DFT results

We ran r²SCAN on CsAg2In2Sn2 (R-3m) and found that its unit cell volume (hexagonal axes, 21 atoms) is 626.9 Å³.

We ran PET-MAD-S 1.6+D3(BJ) (machine-learned potential) on monoclinic ordered Sb2Se1.5Te1.5 (#12) and found that its unit-cell volume (20 atoms) is 607.6 Å³ and its volume per atom is 30.38 Å³.

We ran PET-OMAD-S (machine-learned potential) on tetragonal TiTa3C4 (#139) and found that its volume of the unit cell is 171.0 Å³ and its number of formula units Z is 2.

We ran r2SCAN+U on trigonal W2FeTlO8 (#164) and found that its conventional cell volume is 208.8 Å³ and its number of formula units Z is 1.